Simulation summary

compound & symmetry & method & result \\
\hline
In$_4$SnSb$_2$Se & #40 & PET-OMAD-S (machine-learned potential) & unit-cell volume (Z = 4) 1073 Å³ \\
C$_{18}$H$_{26}$K$_2$N$_2$O$_4$S$_4$ & #2 & r2SCAN+rVV10 & unit-cell volume (Z = 1) 576.2 Å³; volume per atom 10.29 Å³ \\